Q: What does r²SCAN give for Sc2IrGe2 [P4/mbm]?
A: The interband ε2 at 0.5 eV is 30, the interband ε2 at 0.75 eV is 22, the interband ε2 at 1 eV is 15, the interband ε2 at 1.25 eV is 14, the interband ε2 at 1.5 eV is 11 and the interband ε2 at 2 eV is 14.

Task: estimate the r²SCAN result for Y₂TiPd₃Ga₄ [P4̄m2].
Answer: unscreened Drude ħω_p 4.01 eV, smallest principal value of unscreened ħω_p 2.83 eV, lowest-energy plasmon 13.84 eV, plasmonic quality factor −ε1/ε2 at 633 nm 0.72, total solar absorptance of an opaque surface 36 % and luminous transmittance of a 10 nm thick film 33 %

Task: estimate the r²SCAN result for YTaAl [P4/nmm].
Answer: interband ε2 at 3 eV 12 and interband ε2 at 5 eV 6.5

Task: estimate the r²SCAN result for Ca₂AgF₆ [P1̄].
Answer: magnetic moment at the Ag site 0.59 μB